DFT results

Compound	Symmetry	Theory	Result
V6AlGe (vanadium aluminum germanide)	Pm-3, no. 200	MACE-MPA-0 (machine-learned potential)	volume of the unit cell 107.8 Å³; number of formula units Z 1
Sr3SSe2	Immm	PBEsol	volume of the unit cell 343.2 Å³; number of atoms in the cell 12
Pt4Te7S	P3m1, no. 156	rVV10	volume of the unit cell 310.9 Å³; number of formula units Z 1; volume per atom 25.91 Å³
barium selenide	P63/mmc, no. 194	PBEsol	volume of the unit cell 138.6 Å³; number of atoms in the cell 4
Nb3WPt4Si4 (niobium tungsten platinum silicide)	Pm, no. 6	PBEsol	volume of the unit cell 178.0 Å³; number of atoms in the cell 12
Na-Mg-La compound NaMgLa2	Pmm2, no. 25	r2SCAN	volume of the unit cell 131.1 Å³; number of formula units Z 1
mercuric fluoride	Fm-3m, no. 225	PBE+D3(BJ)	volume of the unit cell (12 atoms) 177.0 Å³
BaTiO (barium titanium oxide)	P4/nmm, no. 129	r2SCAN	volume of the unit cell 150.4 Å³; number of formula units Z 2
rock salt uranium monobismuthide	-	LDA	volume of the unit cell (8 atoms) 236.8 Å³
Li2WCr3O8	Cmc21	PBE+U	volume of the unit cell (56 atoms) 591.4 Å³
Sc-Li-Zn-Al compound ScLiZnAl	F-43m, no. 216	r2SCAN	volume of the unit cell 256.0 Å³; number of formula units Z 4
CdHgZn2Se4 (cadmium mercury zinc selenide)	Pmm2, no. 25	PBE	volume of the unit cell 213.5 Å³; number of formula units Z 1; volume per atom 26.69 Å³
Lu-In compound Lu5In3	P63/mcm, no. 193	revPBE+D3	volume of the unit cell 417.6 Å³; number of formula units Z 2
Ta-Mo compound Ta5Mo2	I4/mmm, no. 139	OFR2	volume of the unit cell (14 atoms) 238.2 Å³; volume per atom 17.01 Å³
U3N4S	R-3m, no. 166	r2SCAN	volume of the unit cell (hexagonal axes, Z = 3) 364.3 Å³
Na-Mg-Pb compound Na4Mg4Pb3	C2/m, no. 12	r2SCAN	volume of the unit cell 568.9 Å³; number of formula units Z 2; volume per atom 25.86 Å³